Computed values

Calculations on CsCl-type cesium iodide (Pm-3m) with vdW-DF yield a computed E_g^dir of 3.996 eV. Experiment gives it a band gap of 6.4 eV.
Calculations on Mg2ZnO3 (Cc) (+1.2% biaxial strain parallel to (001)) with DFT-HSE06 yield a computed E_g^dir of 4.025 eV.
Calculations on Pb5SnZnSe7 (R3m) with vdW-DF-C09 (remark: doubtful: the gap is so narrow that the bands may be crossed or inverted) yield a computed E_g^dir of 0.177 eV.
Calculations on ScAlPAs (Cc) with r²SCAN50 yield a computed E_g^dir of 4.399 eV.
Calculations on Au2B2S2TeSe (C2) with DFT-HSE06 yield a computed E_g^dir of 1.317 eV.
Calculations on BaO (F-43m) with DD-r²SCANH yield a computed E_g^dir of 5.834 eV. When BaO (NaCl type, Fm-3m) is measured, the smallest direct gap is 3.98 eV (single crystal, 2 K, direct gap at X point).
With M06-HF, we obtain for KAg2AsCl6 (R3) (at the lattice parameters of KAg2SbCl6) a computed E_g^dir of 9.175 eV.
Calculations on PbZn3SSe3 (P3m1) with DFT-HSE06 yield a computed E_g^dir of 2.198 eV and a m_h* (harmonic average over directions) of 0.491 m₀.
With TASK, we obtain for tetragonal BaO2 (I4/mmm) (+1.5% uniaxial strain along [110], other dimensions held) a computed E_g^dir of 3.727 eV.
With DFT-HSE06, we obtain for Zr2CN4 (P-3m1) a computed E_g^dir of 3.397 eV.
With DFT-r2SCAN, we obtain for KNa2As (R3m) a computed E_g^dir of 0.343 eV.
Calculations on Sc2InN3 (Immm) (+2% [100] uniaxial strain) with DFT-PBEsol yield a computed E_g^dir of 1.552 eV.
Calculations on Cs2AgAuTe2 (P-6m2) with DFT-HSE06 yield a computed E_g^dir of 0.151 eV, a shear modulus (VRH average) of 14.63 GPa, a VRH Young's modulus of 36.88 GPa, an elastic stiffness coefficient c11 of 63.72 GPa, an elastic stiffness coefficient c12 of 27.87 GPa and an elastic stiffness coefficient c13 of 9.23 GPa.
With HISS+SOC, we obtain for Cs2KRbAu2P2 (Pm) (pressure: 8 GPa) a computed E_g^dir of 1.241 eV.
With r²SCAN+D4, we obtain for KAuS (Cmcm) a computed E_g^dir of 2.641 eV.
Calculations on Ga2Al3As3Sb2 (Imm2) with DFT-HSE06 yield a computed E_g^dir of 1.393 eV.